Crystal; Space group; Functional; Result
Ca3MgZn8; R3m, No. 160; r2SCAN; "average Bader volume of Ca 14.2 Å^3; average Bader volume of Mg 8.4 Å^3; average Bader volume of Zn 21.8 Å^3"
L10 Ni2FeGa; -; r2SCAN; "average Bader volume of Ni 12.0 Å^3; average Bader volume of Fe 10.7 Å^3; average Bader volume of Ga 12.0 Å^3"
Na2ZnS2; P21/c, No. 14; r2SCAN; "average Bader volume of Na 9.9 Å^3; average Bader volume of Zn 13.4 Å^3; average Bader volume of S 36.1 Å^3"
PtAu2F8; P21/c, No. 14; r2SCAN; "average Bader volume of Pt 12.3 Å^3; average Bader volume of Au 18.5 Å^3; average Bader volume of F 12.6 Å^3"